Calculations on Fr₂TaBr₆ (Fm-3m, No. 225) with r2SCAN+rVV10 yield a mean atoms-in-molecules (AIM) basin volume for Fr of 40.5 Å3, a mean atoms-in-molecules (AIM) basin volume for Ta of 13.5 Å3 and a mean atoms-in-molecules (AIM) basin volume for Br of 36.6 Å3.
With r2SCAN meta-GGA, we obtain for Ba₂HfSnO₆ (Fm-3m, No. 225) a mean atoms-in-molecules (AIM) basin volume for Ba of 21.9 Å3, a mean atoms-in-molecules (AIM) basin volume for Hf of 9.7 Å3, a mean atoms-in-molecules (AIM) basin volume for Sn of 9.6 Å3 and a mean atoms-in-molecules (AIM) basin volume for O of 13.3 Å3.